DFT results

Ca2Mg2GeSi (P4mm); DFT (r2SCAN) (remark: signs depend on the cell's orientation); piezoelectric coefficient e15 0.00 C m⁻²; piezoelectric coefficient e31 0.00 C m⁻²; piezoelectric coefficient e33 0.02 C m⁻²
beta-gallium(III) nitride; DFT (r2SCAN) (remark: signs depend on the cell's orientation); piezoelectric coefficient e14 0.36 C m⁻²
Ga7BN8 (Cm); DFT (r2SCAN) (remark: signs depend on the cell's orientation); piezoelectric coefficient e31 -0.01 C m⁻²; piezoelectric coefficient e32 0.40 C m⁻²; piezoelectric coefficient e33 -0.35 C m⁻²; piezoelectric coefficient e35 0.12 C m⁻²
potassium thioarsenite (P2_13); r2SCAN+rVV10 and r2SCAN (remark: signs depend on the cell's orientation); piezoelectric coefficient e14 0.01 C m⁻²
AgCrHfS4 (Cm); r2SCAN and PBEsol+U (remark: signs depend on the cell's orientation); piezoelectric coefficient e31 0.41 C m⁻²; piezoelectric coefficient e32 0.19 C m⁻²; piezoelectric coefficient e33 -0.24 C m⁻²; piezoelectric coefficient e35 -0.15 C m⁻²
MgSc2SnO6 (R3); DFT (r2SCAN) (remark: signs depend on the cell's orientation); piezoelectric coefficient e11 -0.02 C m⁻²; piezoelectric coefficient e14 0.10 C m⁻²; piezoelectric coefficient e15 0.13 C m⁻²; piezoelectric coefficient e22 0.11 C m⁻²; piezoelectric coefficient e31 -0.32 C m⁻²; piezoelectric coefficient e33 -0.35 C m⁻²
Sr2RhRuO8 (P1); r2SCAN and HSE06 (remark: signs depend on the cell's orientation); piezoelectric coefficient e21 -0.26 C m⁻²; piezoelectric coefficient e22 1.35 C m⁻²; piezoelectric coefficient e23 0.11 C m⁻²; piezoelectric coefficient e24 -0.11 C m⁻²; piezoelectric coefficient e25 -0.27 C m⁻²; piezoelectric coefficient e26 -0.17 C m⁻²
La3Y13O24 (P1); DFT (r2SCAN) (remark: signs depend on the cell's orientation); piezoelectric coefficient e21 0.02 C m⁻²; piezoelectric coefficient e22 0.10 C m⁻²; piezoelectric coefficient e23 0.04 C m⁻²; piezoelectric coefficient e24 -0.03 C m⁻²; piezoelectric coefficient e25 -0.02 C m⁻²; piezoelectric coefficient e26 -0.01 C m⁻²
BaLa2Ge2S8 (Cc); r2SCAN+rVV10 and r2SCAN (remark: signs depend on the cell's orientation); piezoelectric coefficient e31 -0.13 C m⁻²; piezoelectric coefficient e32 0.12 C m⁻²; piezoelectric coefficient e33 -0.05 C m⁻²; piezoelectric coefficient e35 0.14 C m⁻²
Cd4ZnS5 (R3m); DFT (r2SCAN) (remark: signs depend on the cell's orientation); piezoelectric coefficient e15 -0.17 C m⁻²; piezoelectric coefficient e22 -0.18 C m⁻²; piezoelectric coefficient e31 -0.16 C m⁻²; piezoelectric coefficient e33 0.29 C m⁻²
Ca3P4 (Fdd2); DFT (r2SCAN) (remark: signs depend on the cell's orientation); piezoelectric coefficient e15 -0.10 C m⁻²; piezoelectric coefficient e24 0.13 C m⁻²; piezoelectric coefficient e31 -0.11 C m⁻²; piezoelectric coefficient e32 -0.06 C m⁻²; piezoelectric coefficient e33 -0.26 C m⁻²
NiFeV4O12 (C2); r2SCAN+U and HSE06 (remark: signs depend on the cell's orientation); piezoelectric coefficient e34 -0.11 C m⁻²; piezoelectric coefficient e36 0.19 C m⁻²
rubidium beryllium fluoroborate (R32); DFT (r2SCAN) (remark: signs depend on the cell's orientation); piezoelectric coefficient e11 0.01 C m⁻²; piezoelectric coefficient e14 -0.03 C m⁻²
alpha-germanium(IV) nitride; DFT (r2SCAN) (remark: signs depend on the cell's orientation); piezoelectric coefficient e11 -0.05 C m⁻²; piezoelectric coefficient e15 -0.04 C m⁻²; piezoelectric coefficient e31 0.02 C m⁻²; piezoelectric coefficient e33 0.16 C m⁻²
C10H10LiNO3 (C2); r2SCAN+rVV10 and r2SCAN (remark: signs depend on the cell's orientation); piezoelectric coefficient e14 -0.01 C m⁻²; piezoelectric coefficient e16 -0.03 C m⁻²; piezoelectric coefficient e21 0.01 C m⁻²; piezoelectric coefficient e22 0.14 C m⁻²; piezoelectric coefficient e23 0.02 C m⁻²; piezoelectric coefficient e25 -0.08 C m⁻²
MnZrF6·5H2O (C2); r2SCAN+U+rVV10 and HSE06 (remark: signs depend on the cell's orientation); piezoelectric coefficient e34 -0.11 C m⁻²; piezoelectric coefficient e36 -0.09 C m⁻²
TeS (P1); r2SCAN+rVV10 and r2SCAN (remark: signs depend on the cell's orientation); piezoelectric coefficient e21 0.12 C m⁻²; piezoelectric coefficient e22 0.51 C m⁻²; piezoelectric coefficient e23 0.23 C m⁻²; piezoelectric coefficient e24 -0.11 C m⁻²; piezoelectric coefficient e25 0.01 C m⁻²; piezoelectric coefficient e26 0.35 C m⁻²
RbAs (P212121); r2SCAN+rVV10 and r2SCAN (remark: signs depend on the cell's orientation); piezoelectric coefficient e14 0.08 C m⁻²; piezoelectric coefficient e25 0.22 C m⁻²; piezoelectric coefficient e36 -0.05 C m⁻²
La3BeInS7 (P63); DFT (r2SCAN) (remark: signs depend on the cell's orientation); piezoelectric coefficient e14 -0.08 C m⁻²; piezoelectric coefficient e15 0.18 C m⁻²; piezoelectric coefficient e31 -0.03 C m⁻²; piezoelectric coefficient e33 -1.34 C m⁻²